Calculations on strontium iridium oxide (SrIrO4) [Pbcm] with r²SCAN yield an E_form of -1.62 eV per atom.

Calculations on Rb3KI4 [Cmmm] with r²SCAN yield a calculated E_g (direct) of 4.465 eV.

Calculations on Cd2 Mg4 O1 S1 Te4 [C2] with r²SCAN yield an E_form of -1.06 eV per atom.

Calculations on B1 Ge3 Zr5 [P63/mcm] with r²SCAN yield a per-atom electron population of the occupied Zr(4d) states of 3.1, a zirconium 4d band centre (filled states only, Fermi level at zero) of -2.02 eV, a per-atom electron population of the occupied Ge(4s) states of 1.3, a germanium 4s band centre (filled states only, Fermi level at zero) of -8.75 eV, a per-atom electron population of the occupied Ge(4p) states of 3.0 and a germanium 4p band centre (filled states only, Fermi level at zero) of -2.66 eV.

Calculations on an yttrium–scandium defect pair (Y(Zr)–Sc(Zr)) in monoclinic zirconium(IV) oxide [P21/c] with r²SCAN (remark: the host may rearrange around Sc_Zr–Y_Zr(0)) yield a metastable acceptor ionization energy (0/-1) of 0.83 eV.

With r²SCAN, we obtain for As1 Li9 Sb2 [Immm] an E_form of -0.75 eV per atom.

With r²SCAN, we obtain for zinc chromium selenide (ZnCr5Se8) [F-43m] (remark: elastically unstable) an elastic modulus c11 of 72.0 GPa, an elastic modulus c12 of 78.8 GPa and an elastic modulus c44 of 27.7 GPa.

Calculations on calcium palladium copper arsenide (Ca2Pd4CuAs3) [P-4m2] with r²SCAN yield a σ_abs/V for a small spherical nanoparticle in water at λ = 400–700 nm of 26 μm²/μm³ and a σ_abs/V for a small spherical nanoparticle in water at λ = 700–1350 nm of 8.6 μm²/μm³.